Simulation summary

When Mg2AuGa3 in Pmm2 is calculated with DFT (PBEsol), the volume of the conventional unit cell (Z = 1) is 107.6 Å³ and the volume per atom is 17.94 Å³.
We ran r²SCAN+rVV10 on GeSbTe3 in R3m and found that its unit cell volume (hexagonal axes) is 454.8 Å³ and its number of atoms in the cell is 15.
We ran PET-OMAD-S (machine-learned potential) on ordered AlP0.5As0.5 in No. 31 and found that its volume of the conventional unit cell is 173.0 Å³ and its number of atoms in the cell is 8.
When Ni2TiS4 in No. 8 is calculated with r2SCAN meta-GGA, the cell volume V is 224.8 Å³ and the number of formula units Z is 2.
When RhO(OH) in No. 160 is calculated with r²SCAN+D4, the volume of the conventional unit cell (hexagonal axes, Z = 3) is 110.3 Å³ and the volume per atom is 9.190 Å³.
We ran MACE-MPA-0 (machine-learned potential) on NbCrPt6 in No. 123 and found that its unit cell volume (Z = 1) is 125.0 Å³ and its volume per atom is 15.63 Å³.
We ran HSEsol on In2Ta4N3 in No. 187 and found that its unit cell volume is 122.9 Å³ and its number of atoms in the cell is 9.
When ScLiGaAl in No. 47 is calculated with DFT (PBEsol), the volume of the unit cell is 67.33 Å³, the number of formula units Z is 1 and the volume per atom is 16.83 Å³.
When Mn2TiS4 in No. 8 is calculated with PET-OMat-S (machine-learned potential), the unit-cell volume (Z = 2) is 219.9 Å³.
When V2Pt3Zn in No. 123 is calculated with HSE06 hybrid DFT, the unit cell volume is 83.80 Å³ and the number of formula units Z is 1.
We ran HSEsol on Ti3Ni2PdGe3 in No. 38 and found that its unit cell volume is 249.3 Å³, its number of atoms in the cell is 18 and its volume per atom is 13.85 Å³.
When GeS2 in No. 122 is calculated with optB88-vdW (remark: doubtful: it relaxed to a cell whose proportions differ from the given one's by over 8%), the volume of the unit cell (12 atoms) is 283.8 Å³ and the volume per atom is 23.65 Å³.
When Y3Zn2Si3 in No. 63 is calculated with r2SCAN meta-GGA, the conventional cell volume (Z = 4) is 647.4 Å³.
When Cu2ZnSiSe4 in No. 42 is calculated with DFT (PBEsol), the volume of the unit cell is 666.0 Å³, the number of atoms in the cell is 32 and the volume per atom is 20.81 Å³.
When Sr2ZrHfO6 in No. 38 is calculated with SevenNet-0+D3(BJ) (machine-learned potential), the cell volume V is 286.2 Å³ and the number of formula units Z is 2.
When CuPt-type In0.5Al0.5P is calculated with DFT (PBEsol), the conventional cell volume (hexagonal axes, 12 atoms) is 273.7 Å³ and the volume per atom is 22.81 Å³.
We ran DFT (PBEsol) on TiGeO4 in No. 31 and found that its volume of the unit cell (Z = 2) is 118.7 Å³.
We ran PET-MAD-S 1.6 (machine-learned potential) on NaAcTe2 in No. 166 and found that its volume of the unit cell (hexagonal axes) is 434.1 Å³ and its number of atoms in the cell is 12.
We ran r2SCAN meta-GGA on MgAgP in No. 216 and found that its volume of the conventional unit cell is 227.3 Å³, its number of atoms in the cell is 12 and its volume per atom is 18.94 Å³.
When CaSnCl4 in No. 12 is calculated with rev-vdW-DF2, the unit cell volume is 343.3 Å³ and the number of formula units Z is 2.
We ran r2SCAN meta-GGA on MgPdCuGe in No. 216 and found that its volume of the unit cell is 234.2 Å³, its number of atoms in the cell is 16 and its volume per atom is 14.64 Å³.
We ran r²SCAN+rVV10 on HfPd2O6 in No. 162 and found that its unit-cell volume (9 atoms) is 99.66 Å³ and its volume per atom is 11.07 Å³.
When ordered Mg0.25Zn0.75Au in No. 123 is calculated with r2SCAN meta-GGA, the unit cell volume (8 atoms) is 128.2 Å³ and the volume per atom is 16.03 Å³.
We ran DFT (PBEsol) on CoAl6 in No. 139 and found that its volume of the unit cell is 206.9 Å³, its number of formula units Z is 2 and its volume per atom is 14.78 Å³.
When Ti5C2N3 in No. 139 is calculated with PET-MAD-S 1.6 (machine-learned potential), the unit-cell volume (Z = 2) is 196.4 Å³.
When NaHf3Pd5 in No. 129 is calculated with r²SCAN+rVV10, the unit cell volume (Z = 2) is 334.3 Å³.
We ran r2SCAN meta-GGA on InAl3P2SbAs in No. 38 and found that its volume of the unit cell is 390.5 Å³, its number of formula units Z is 2 and its volume per atom is 24.40 Å³.
When GaAl2As3 in No. 156 is calculated with r2SCAN meta-GGA, the volume of the conventional unit cell (Z = 1) is 137.6 Å³.
When Hg2TeS in No. 123 is calculated with DFT-LDA, the volume of the conventional unit cell is 94.28 Å³ and the number of formula units Z is 1.
When ordered GaAs0.6Sb0.4 in No. 8 is calculated with DFT (PBE), the volume of the unit cell is 523.0 Å³, the number of atoms in the cell is 20 and the volume per atom is 26.15 Å³.
When BaPb2F6 in No. 71 is calculated with PBE0, the cell volume V (18 atoms) is 329.4 Å³.
When 1T-PtS2 in No. 164 is calculated with rev-vdW-DF2, the volume of the unit cell is 54.39 Å³, the number of formula units Z is 1 and the volume per atom is 18.13 Å³.